Calculated properties

Within r²SCAN+rVV10, Ga$_2$TeTh$_2$ [R$\bar{3}$m] is found to have a DOS(E$_F$) of 0.44 per eV per atom.
Within r2SCAN meta-GGA, LaNiPd [Immm] is found to have a DOS(E$_F$) of 0.68 per eV per atom.
Within r2SCAN meta-GGA, MgNi$_4$Sn$_2$Y [R$\bar{3}$m] is found to have a DOS(E$_F$) of 0.61 per eV per atom.
AlPdTi$_4$ [P4/mmm] was studied in r2SCAN meta-GGA, where its DOS(E$_F$) equals 0.61 per eV per atom.
CuCoRhF6 [Pc] was studied in r²SCAN+U, where its DOS(E$_F$) equals 0.39 per eV per atom.
Within r²SCAN+rVV10, PdRhTe$_4$ [P2/m] is found to have a DOS(E$_F$) of 0.33 per eV per atom.
FePt$_6$W [C2/m] was studied in r2SCAN meta-GGA, where its DOS(E$_F$) equals 0.60 per eV per atom.
Within r2SCAN meta-GGA, MnTaZr$_2$ [P4mm] is found to have a DOS(E$_F$) of 1.02 per eV per atom.
Within r2SCAN meta-GGA, AuMg$_2$PtSc$_2$Zn$_2$ [P$\bar{4}$m2] is found to have a DOS(E$_F$) of 0.50 per eV per atom.
Mg6ZrSn [Amm2] was studied in r2SCAN meta-GGA, where its DOS(E$_F$) equals 0.42 per eV per atom.
Within r2SCAN meta-GGA, Fe$_2$NbTa [P4/mmm] is found to have a DOS(E$_F$) of 0.69 per eV per atom.
Within r2SCAN meta-GGA, Ca3In4Al2 [C2/m] is found to have a DOS(E$_F$) of 0.42 per eV per atom.
AgAl$_7$ [R$\bar{3}$m] was studied in r2SCAN meta-GGA, where its DOS(E$_F$) equals 0.33 per eV per atom.
As$_4$Hf$_3$Sc [I4/mmm] was studied in r2SCAN meta-GGA, where its DOS(E$_F$) equals 0.36 per eV per atom.
Within r2SCAN meta-GGA, HfNiZr [Fddd] is found to have a DOS(E$_F$) of 1.00 per eV per atom.
Within r2SCAN meta-GGA, Mg5Ag4Zn2 [P-1] is found to have a DOS(E$_F$) of 0.26 per eV per atom.
N$_4$OSc$_5$ [Immm] was studied in r2SCAN meta-GGA, where its DOS(E$_F$) equals 0.14 per eV per atom.
Within r2SCAN meta-GGA, Zr3PdPt2Zn3 [P-62m] is found to have a DOS(E$_F$) of 0.57 per eV per atom.
Within r2SCAN meta-GGA, CuPrSb$_2$ [P4/nmm] is found to have a DOS(E$_F$) of 0.32 per eV per atom.
Within r²SCAN+rVV10, Ag$_2$Bi$_5$Ca$_5$ [C2/m] is found to have a DOS(E$_F$) of 0.28 per eV per atom.
Within r2SCAN meta-GGA, ScIr4Ga3 [P4/mmm] is found to have a DOS(E$_F$) of 0.22 per eV per atom.
RhRu$_5$Y$_6$ [Immm] was studied in r2SCAN meta-GGA, where its DOS(E$_F$) equals 0.52 per eV per atom.
Within r2SCAN meta-GGA, Au2GaSb [R3m] is found to have a DOS(E$_F$) of 0.34 per eV per atom.
Au$_4$Si [C222$_1$] was studied in r2SCAN meta-GGA, where its DOS(E$_F$) equals 0.099 per eV per atom.
Ga$_2$PtSc$_3$ [P4/mmm] was studied in r2SCAN meta-GGA, where its DOS(E$_F$) equals 0.35 per eV per atom.
OSb$_2$SrTi$_2$ [P4/mmm] was studied in r2SCAN meta-GGA, where its DOS(E$_F$) equals 0.10 per eV per atom.
Within r2SCAN meta-GGA, CuHfIn [Cmcm] is found to have a DOS(E$_F$) of 0.42 per eV per atom.
La2Pd4GaSi3 [P-4m2] was studied in r2SCAN meta-GGA, where its DOS(E$_F$) equals 0.55 per eV per atom.
AlLaMg$_{14}$ [P$\bar{6}$m2] was studied in r2SCAN meta-GGA, where its DOS(E$_F$) equals 0.48 per eV per atom.
Ca$_{12}$Cu$_5$In [Immm] was studied in r2SCAN meta-GGA, where its DOS(E$_F$) equals 0.70 per eV per atom.
Within r2SCAN meta-GGA, Al$_2$Y$_3$Zn$_3$ [Cmcm] is found to have a DOS(E$_F$) of 0.63 per eV per atom.
Within r2SCAN meta-GGA, Ge$_6$IrPtS$_2$ [P$\bar{1}$] is found to have a DOS(E$_F$) of 0.31 per eV per atom.